Q: What does r2SCAN give for Al₃AuNb₂ (P6₃/mmc)?
A: The bulk modulus B0 is 166 GPa.

Task: estimate the r2SCAN+rVV10 result for Hg₂KCsSb₂ (P3̄m1).
Answer: principal EFG component Vzz at the Cs site -4.53 ×10²¹ V/m², ηQ(Cs) 0.00, absolute value of eQV_zz/h at the cesium nucleus 0.376 MHz, highest nuclear quadrupole resonance frequency of cesium 0.081 MHz, principal EFG component Vzz at the K site -0.04 ×10²¹ V/m² and ηQ(K) 0.00

Q: What does r2SCAN give for Ba2Pd4SnAs3 (P-4m2)?
A: The absorption cross section per unit volume of a small sphere in water from 400 to 700 nm is 28 μm²/μm³ and the absorption cross section per unit volume of a small sphere in water from 700 to 1350 nm is 7.4 μm²/μm³.

Task: estimate the r2SCAN result for KTlCu4Nb2S8 (Pm) (-2% biaxial strain in the (100) plane).
Answer: minimum optical phonon frequency ω_min at the Γ point (imaginary modes negative) 10.44 1/cm, mean electronic dielectric constant ε∞ 5.938 and polarization-averaged long-wavelength refractive index 2.437